Calculated properties

r²SCAN+rVV10 run on triclinic TlPuH2Br8 (space group P-1) finished: electron effective mass for density of states calculations = 21 m_e, effective density of states at the conduction band edge at 300 K = 2.5e+21 per cm³, energy offset of the next same-spin conduction band = 0.11 eV, hole effective mass mh* = 1.3 m_e, hole DOS effective mass = 2.4 m_e, effective valence band density of states (300 K) = 9.1e+19 per cm³
r²SCAN+U run on MnFeF5 (space group C2/c) finished: electron effective mass for density of states calculations = 13 m_e, effective density of states at the conduction band edge at 300 K = 1.2e+21 per cm³, energy offset of the next same-spin conduction band = 0.01 eV, spin splitting between the conduction band edges = 3.06 eV, hole effective mass mh* = 1.7 m_e, hole DOS effective mass = 2.1 m_e
r2SCAN run on hexagonal Cs2CO3 (space group P6_3/mmc) finished: electron effective mass for density of states calculations = 0.53 m_e, effective density of states at the conduction band edge at 300 K = 9.7e+18 per cm³, energy offset of the second conduction band from the first = 1.27 eV, hole effective mass mh* = 12 m_e, hole DOS effective mass = 12 m_e, effective valence band density of states (300 K) = 9.8e+20 per cm³
r²SCAN+rVV10 run on orthorhombic Ba2CeZnSe5 (space group Cmc2_1) finished: electron effective mass for density of states calculations = 27 m_e, effective density of states at the conduction band edge at 300 K = 3.6e+21 per cm³, energy offset of the second conduction band from the first = 0.00 eV, hole effective mass mh* = 1.1 m_e, hole DOS effective mass = 1.5 m_e, effective valence band density of states (300 K) = 4.8e+19 per cm³
r²SCAN+rVV10 run on tetragonal MgHg2CdS4 (space group I-42m) finished: electron effective mass for density of states calculations = 0.14 m_e, effective density of states at the conduction band edge at 300 K = 1.4e+18 per cm³, energy offset of the second conduction band from the first = 2.73 eV, hole effective mass mh* = 0.88 m_e, hole DOS effective mass = 1.7 m_e, effective valence band density of states (300 K) = 5.3e+19 per cm³
r²SCAN+rVV10 run on Ba2CaAl2As4 (space group C2/m) finished: electron effective mass for density of states calculations = 0.46 m_e, effective density of states at the conduction band edge at 300 K = 7.8e+18 per cm³, energy offset of the second conduction band from the first = 0.97 eV, hole effective mass mh* = 0.75 m_e, hole DOS effective mass = 1.6 m_e, effective valence band density of states (300 K) = 4.9e+19 per cm³
r²SCAN+rVV10 run on K2CaCdSb2 (space group P-4m2) finished: electron effective mass for density of states calculations = 0.15 m_e, effective density of states at the conduction band edge at 300 K = 1.5e+18 per cm³, energy offset of the second conduction band from the first = 0.79 eV, hole effective mass mh* = 0.85 m_e, hole DOS effective mass = 5.0 m_e, effective valence band density of states (300 K) = 2.8e+20 per cm³
r2SCAN run on triclinic Gd2Mn3Sb4S12 (space group P-1) finished: electron effective mass for density of states calculations = 0.91 m_e, effective density of states at the conduction band edge at 300 K = 2.2e+19 per cm³, energy offset of the next same-spin conduction band = 0.07 eV, hole effective mass mh* = 2.2 m_e, hole DOS effective mass = 2.5 m_e, effective valence band density of states (300 K) = 9.9e+19 per cm³
r²SCAN+U run on orthorhombic Na2MnCl4 (space group Pbam) finished: electron effective mass for density of states calculations = 4.5 m_e, effective density of states at the conduction band edge at 300 K = 2.4e+20 per cm³, energy offset of the next same-spin conduction band = 0.31 eV, hole effective mass mh* = 13 m_e, hole DOS effective mass = 15 m_e, effective valence band density of states (300 K) = 1.5e+21 per cm³
r²SCAN+rVV10 run on monoclinic KAgCl4 (space group C2/c) finished: electron effective mass for density of states calculations = 9.4 m_e, effective density of states at the conduction band edge at 300 K = 7.3e+20 per cm³, energy offset of the second conduction band from the first = 0.00 eV, hole effective mass mh* = 3.4 m_e, hole DOS effective mass = 8.3 m_e, effective valence band density of states (300 K) = 6e+20 per cm³
r2SCAN run on AcUN3 (space group Pm-3m) finished: electron effective mass for density of states calculations = 7.0 m_e, effective density of states at the conduction band edge at 300 K = 4.7e+20 per cm³, energy offset of the second conduction band from the first = 0.26 eV, hole effective mass mh* = 0.76 m_e, hole DOS effective mass = 1.5 m_e, effective valence band density of states (300 K) = 4.8e+19 per cm³
r2SCAN run on ZnSe (space group R3m) finished: electron effective mass for density of states calculations = 0.13 m_e, effective density of states at the conduction band edge at 300 K = 1.2e+18 per cm³, energy offset of the second conduction band from the first = 0.95 eV, hole effective mass mh* = 0.87 m_e, hole DOS effective mass = 1.6 m_e, effective valence band density of states (300 K) = 4.9e+19 per cm³; vs experiment: ZnSe (phase not stated): hole mass = 0.6 m_e (300 K, zincblende and wurtzite not distinguished)